{"formula": "Ni-Cu-Ag-In compound Ni2CuAgIn2", "sg": "Amm2, No. 38", "xc": "MACE-MPA-0 (machine-learned potential)", "cell volume V (Z = 2) [Å³]": 215.5}
{"formula": "Ga3NSbAs", "sg": "Cc", "xc": "r²SCAN", "volume of the unit cell (24 atoms) [Å³]": 479.6}